First-principles data

PBEsol predicts that a (10-10)-oriented surface of hexagonal close-packed Ru (11.8-Å-thick slab) (remark: doubtful: it includes the strain energy of another functional's geometry) has a surface energy σ of 3.37 J/m2. PBE gives a (010)-oriented surface of La8In2N5 [Cmmm] a surface energy σ of 0.39 J/m2. r²SCAN predicts that a (001)-oriented surface of Ba2Pd2Cd [Immm] has a surface energy σ of 0.51 J/m2. r2SCAN+rVV10 gives a (0001)-oriented surface of BaAgSb [P6_3/mmc] a surface energy σ of 0.89 J/m2. r2SCAN+rVV10 predicts that a (110)-oriented surface of Ca3Ir4Ge4 [I-43m] has a surface energy σ of 1.53 J/m2. PBE predicts that a (110)-oriented surface of LaCe [P4/nmm] has a surface energy σ of 0.83 J/m2. r2SCAN+rVV10 predicts that a (111)-oriented surface of AcTe [Pm-3m] has a surface energy σ of 0.86 J/m2. rigid-ion Morse (force field) gives a (100)-oriented surface of tetragonal SrTiO3 (11.1-Å-thick slab) (remark: doubtful) a surface energy σ of 1.66 J/m2. r2SCAN+rVV10 predicts that a (100)-oriented surface of NaCa4HO4 [I4/m] has a surface energy σ of 0.96 J/m2. PBE predicts that the (11-20) surface of GaAl2P3 [P3m1] (5.8 Å film) (remark: doubtful: it includes the strain energy of another functional's geometry) has a surface energy σ of 0.90 J/m2. r²SCAN predicts that a (100)-oriented surface of ordered Mg0.8Zn0.2O [C2/m] (12.9-Å-thick slab) has a surface energy σ of 3.34 J/m2. r²SCAN gives a (100)-oriented surface of CuGeP2 [I-42d] a surface energy σ of 0.87 J/m2.